Computed values

Q: What does r2SCAN meta-GGA give for In2ZrF6 (P-3m1, no. 164)?
A: The bulk modulus K is 12 GPa.

Task: estimate the r2SCAN meta-GGA result for cubic double perovskite Ba2BiTaO6.
Answer: highest zero-field quadrupole resonance frequency of the O nuclei 0.301 MHz

Task: estimate the r2SCAN meta-GGA result for Pd12AuIn3 (P4/mmm, no. 123).
Answer: bulk modulus K 165 GPa

Task: estimate the r2SCAN meta-GGA result for Sr3Zn3Al8 (Immm).
Answer: interband contribution to ε2 at 3 eV 16 and interband contribution to ε2 at 5 eV 3.8

Q: What does r2SCAN + spin-orbit coupling give for negative charge carriers (e⁻) in ZnCrO4 (Cmcm, no. 63)?
A: The Seebeck coefficient at 300 K and a carrier concentration of 1e+18 cm⁻³ is -625 uV/K, the Seebeck coefficient at 300 K and a carrier concentration of 1e+19 cm⁻³ is -427 uV/K, the Seebeck coefficient at 300 K and a carrier concentration of 1e+20 cm⁻³ is -238 uV/K and the Seebeck coefficient at 300 K and a carrier concentration of 1e+21 cm⁻³ is -105 uV/K.

Q: What does r2SCAN+rVV10 with HSE06 band edges give for Fm-3m KCl(110) on P3121 GeO2(10-11)?
A: The ΔEv (film relative to the substrate) is 0.915 eV and the ΔEc (film relative to the substrate) is 2.08 eV.

Q: What does r2SCAN meta-GGA give for Ca3BeON2 (P4/mmm, no. 123)?
A: The first-neighbor distance r(Be–N) is 1.54 Å and the first-neighbor distance r(Ca–O) is 2.29 Å.

Q: What does DFT (PBEsol) give for As2Se5 (Fdd2, no. 43)?
A: The harmonic average of the effective mass of holes over crystal directions is 1.877 m_e.

Q: What does r2SCAN+rVV10 give for SrHgI2 (R-3m, no. 166)?
A: The effective hole mass parallel to the ab plane is 1.6 m_e and the hole mass parallel to the c-axis is 0.33 m_e.

Q: What does r2SCAN meta-GGA give for Fr2MgF4 (I4/mmm, no. 139)?
A: The bulk modulus K is 33 GPa.

Task: estimate the HSE06 hybrid DFT result for a (0 1 0)-oriented surface of SrCa2Te3 (Immm, no. 71) (16.1 Å thick film).
Answer: calculated lowest direct bandgap 2.517 eV

Task: estimate the r2SCAN+rVV10 with HSE06 band edges result for IrAs3(110)/AgInSe2(110).
Answer: ΔEv (film relative to the substrate) 1.38 eV and ΔEc (film relative to the substrate) 1.23 eV

Q: What does r2SCAN+rVV10 give for CaLa2Sb2 (P4/mbm, no. 127)?
A: The volume is 32.2 Å3/atom.

Task: estimate the PET-OMat-S (machine-learned potential) result for NaLaNiCuAs2 (P-6m2, no. 187) (under biaxial strain of -0.8% in the (0001) plane).
Answer: volume 20.4 Å3/atom

Task: estimate the r2SCAN meta-GGA result for Y3Cu2Au (P4/mmm, no. 123).
Answer: shear modulus G 36.0 GPa, Young's modulus E 94.0 GPa, Poisson's ratio (μ) 0.31, crystallographic density Dx 7.58 g cm⁻³, bulk modulus (K) 80.7 GPa and Ranganathan–Ostoja-Starzewski anisotropy index 0.01

Q: What does r2SCAN meta-GGA give for alpha-GaPO4 (remark: signs depend on the cell's orientation)?
A: The Pockels tensor component r11 is -0.69 pm/V and the Pockels tensor component r41 is -0.11 pm/V.

Task: estimate the r2SCAN+rVV10 result for a (1 1 0)-oriented surface of chalcopyrite-ordered InGaAs2 (As termination above InGa).
Answer: outward displacement of the outermost As atoms relative to the slab centre 0.24 Å

Q: What does r2SCAN+rVV10 give for Ge3SbTe6 (P21/m, no. 11)?
A: The average volume of germanium atoms by Bader partitioning is 20.2 Å3, the average volume of antimony atoms by Bader partitioning is 28.2 Å3 and the average volume of tellurium atoms by Bader partitioning is 34.8 Å3.

Task: estimate the r2SCAN+rVV10 result for C6H9IS3 (P-1, no. 2).
Answer: electron effective mass m* 4.00 m_e

Q: What does r2SCAN meta-GGA give for Y3Ru4Si12 (Cmce, no. 64) (remark: metallic, and in good metals electrons carry most of the heat)?
A: The electronic thermal conductivity at 300 K from the Wiedemann–Franz law (PBEsol) is 5.9 W m⁻¹ K⁻¹, the Pugh's ductility index (B/G) is 1.50, the longitudinal speed of sound is 7.31 km/s, the vt is 4.34 km/s, the average elastic wave velocity vm is 4.80 km/s, the Debye temperature θD is 568 K and the glass limit of κ_lat is 1.4 W m⁻¹ K⁻¹.

Q: What does GW (G0W0@HSE06) give for Tl2CaGeS4 (I-42m)?
A: The calculated bandgap is 2.16 eV.

Task: estimate the N12 result for Na2BePbP2 (P3m1, no. 156).
Answer: frequency of the lowest Γ-point optical mode (negative values denote imaginary frequencies) 48.44 1/cm

Task: estimate the HSE06 hybrid DFT result for LiCu3HfSe4 (P-43m).
Answer: calculated bandgap 2.75 eV

Q: What does r2SCAN with HSE06 band edges give for hydrogen at an interstitial site (H_{i}) in Mg3ZnS4 (P-43m, no. 215) (optimal growth conditions for forming the defect)?
A: The defect formation energy at the valence band maximum (q = +1) is -0.33 eV, the defect formation energy at the valence band maximum (q = 0) is 2.84 eV and the defect formation energy at the valence band maximum (q = -1) is 4.59 eV.